DFT results

We ran r2SCAN+D4 on As4SiS8 in F-43m and found that its volume of the unit cell (52 atoms) is 1134 Å³.